First-principles data

C₄H₁₀N₂O₄ (P2₁2₁2₁) by HSE06+D3 => longest distance from H to its first shell of neighbours 1.093 Å